Task: estimate the r2SCAN result for Ba6Pd3Au (P21/m).
Answer: volume 38.6 Å³/atom

Q: What does r2SCAN give for SrMgIn (P4/nmm)?
A: The field gradient Vzz (Sr) is 1.63 ×10²¹ V/m², the field gradient's asymmetry (Sr) is 0.00, the quadrupole coupling size (Sr) is 12.0 MHz, the highest NQR line (Sr) is 2.00 MHz, the field gradient Vzz (Mg) is 0.06 ×10²¹ V/m² and the field gradient's asymmetry (Mg) is 0.00.

Q: What does PBEsol give for EuGaPb (P63/mmc) (remark: doubtful)?
A: The density of states within about 0.4 eV of the Fermi level is 1.910 states/eV per atom.

Task: estimate the r2SCAN result for ScAuZn4 (P6/mmm).
Answer: mean Bader charge (Sc) 1.52 e, mean Bader charge (Au) -1.04 e and mean Bader charge (Zn) -0.12 e